Simulation summary

When tetragonal Cu₂MgSiSe₄ [I4̄2m, tetragonal] is calculated with HSE06 with spin-orbit coupling where it matters, averaged at 300 K, over all directions, the avg. m_h* at the HSE06 level is 0.84 m₀.